First-principles data

a dielectric-dependent hybrid + spin-orbit coupling gives the LaScO3/BaHf0.25Zr0.75O3 heterojunction, (001) orientation, at the in-plane lattice constant of BaSnO3 (remark: this method failed a lab check: barrier for electrons) a CBM of the second layer relative to the first layer of -1.061 eV.

r2SCAN+SOC predicts that BaSrCu2Si2 (P-3m1, no. 164) has an E_f of -0.34 eV per atom.

r2SCAN+U predicts that Bi2FePdO6 (P21/c, no. 14) has a mean atoms-in-molecules (AIM) basin volume for Bi of 16.6 Å^3, a mean atoms-in-molecules (AIM) basin volume for Fe of 7.5 Å^3, a mean atoms-in-molecules (AIM) basin volume for Pd of 12.5 Å^3 and a mean atoms-in-molecules (AIM) basin volume for O of 11.9 Å^3.

MACE-MPA-0 (machine-learned potential) gives CaCu3O4 (Cmmm) (-0.5% uniaxial strain along [010]) a cell volume per atom of 12.3 Å3/atom.

DFT (r2SCAN) predicts that MgZnO2 (Cmmm) has an E_f of -2.22 eV per atom.

DFT (r2SCAN) gives a C interstitial in AlN glass (mean over sites, Fermi level at the valence band's top, against graphite) (remark: the same calculation in HSE06 failed its lab check in oxides; a learned potential made the glass) a defect formation energy E_f in the +3 charge state of 1.30 eV, a defect formation energy E_f in the +2 charge state of 0.80 eV, a defect formation energy E_f in the +1 charge state of 2.05 eV, a defect formation energy E_f in the 0 charge state of 3.28 eV, a defect formation energy E_f in the -1 charge state of 4.97 eV and a defect formation energy E_f in the -2 charge state of 6.99 eV.

r2SCAN + spin-orbit coupling gives n-type carriers in GaAl3Sb4 (P-43m, no. 215) (remark: The undoped crystal's own electrons and holes change the coefficient by 10 μV/K or more up to 10¹⁸ per cm³ at 900 K, and the second set's often at heavier doping and lower temperature too. Those values hang on the gap, and on giving electrons and holes the same relaxation time. r2SCAN usually makes a gap too narrow. HSE06 gives these bands a gap of 0.90 eV) a (PF/τ)_max (300 K) of 2.2 ×10¹⁰ W/(m K² s), a (PF/τ)_max (600 K) of 11 ×10¹⁰ W/(m K² s) and a (PF/τ)_max (900 K) of 28 ×10¹⁰ W/(m K² s).

DFT (r2SCAN) predicts that Ba2Sr2Pt (P4/mmm) has a mean atoms-in-molecules (AIM) basin volume for Ba of 40.3 Å^3, a mean atoms-in-molecules (AIM) basin volume for Sr of 57.5 Å^3 and a mean atoms-in-molecules (AIM) basin volume for Pt of 48.2 Å^3.

DFT (r2SCAN) gives YFeNi2 (R-3m, no. 166) a cell volume per atom of 14.8 Å3/atom.

hybrid DFT (HSE06) gives RbPrCdS3 (P63mc, no. 186) (remark: 4f levels left out) a theoretical band-gap energy of 3.01 eV.

DFT (r2SCAN) predicts that TaW2Mo (Immm, no. 71) has a mass per unit volume of 16.46 g/cm3, a signed distance to the hull of all other phases (positive above) of 6 meV per atom, a cohesive energy of the solid of 7.50 eV per atom and a N(EF) of 0.38 per eV per atom.

r2SCAN+rVV10 gives La4As2TeS (Imma, no. 74) an unscreened intraband plasma energy of 3.50 eV, a smallest principal Drude plasma energy ħω_p of 3.43 eV, a lowest plasmon energy of 1.43 eV, a photon-energy span of the clear window above the plasmon of 0.42 eV, an absorptance averaged over the solar spectrum in the opaque limit of 60 % and a visible transmittance T_vis at a film thickness of 10 nm of 62 %.

DFT (r2SCAN) gives type-II clathrate CsNa2Si17(111) surface (terminated by CsSi6 over 3 Si) a vacuum work function of 3.91 eV.

r2SCAN+U predicts that RbCeCu2F8 (I422, no. 97) has an energy above the ground-state hull of 37 meV per atom and a mass per unit volume of 4.58 g/cm3.

DFT (r2SCAN) gives Sc3Zr2TiCo6 (Cmmm, no. 65) (+1.2% biaxial strain in the (001) plane) (remark: doubtful) a lowest zone-center optical phonon frequency (negative if imaginary) of 113.9 cm^-1.

r2SCAN and r2SCAN+rVV10 gives Ag2Ga2TeSe3 (C2, no. 5) (remark: signs depend on the cell's orientation) a r61 of 2.21 pm/V and a r22 of -1.16 pm/V.

DFT (r2SCAN) predicts that Ti8Sn2Sb (C2/m, no. 12) has a mean Bader effective charge QB of Ti of 0.56 e, a mean Bader effective charge QB of Sn of -1.47 e and a mean Bader effective charge QB of Sb of -1.52 e.

r2SCAN+D4 predicts that K2Cd2F4BrCl (I4mm, no. 107) has a lowest zone-center optical phonon frequency (negative if imaginary) of 59.57 cm^-1, an average high-frequency dielectric constant of 2.475, a polarization-averaged long-wavelength refractive index of 1.573 and a refractive index difference ne − no of 0.079.

hybrid DFT (HSE06) gives C13H13BrO4S (P-1) a theoretical lowest direct bandgap of 4.48 eV and a theoretical band gap including spin-orbit coupling of 4.39 eV.

DFT (r2SCAN) predicts that BaMg4Zn2 (Cmmm) has a bulk modulus B0 of 37 GPa.

DFT (PBEsol) gives Nb5V2 (I4/mmm, no. 139) (remark: doubtful: the average over energy may be far from the value at the Fermi level itself, and can even change the other way) a DOS within ~0.2 eV of EF of 1.507 states/eV per atom.

r2SCAN+U+rVV10 predicts that MnSO3·3H2O (P21/c, no. 14) has a theoretical band-gap energy of 5.08 eV.

DFT (r2SCAN) predicts that Lu3SnC (Pm-3m, no. 221) has an unscreened intraband plasma energy of 3.44 eV, a lowest plasmon energy of 15.19 eV, an absorptance averaged over the solar spectrum in the opaque limit of 56 %, a visible transmittance T_vis at a film thickness of 10 nm of 27 % and an average interband ε₂ between 800 and 2500 nm of 8.6.

DFT (r2SCAN) gives Sc3Hf2Si4(100) surface (P41212, no. 92) (terminated by Si over half a plane of Sc2Hf2 and ScHfSi) a vacuum work function of 3.93 eV.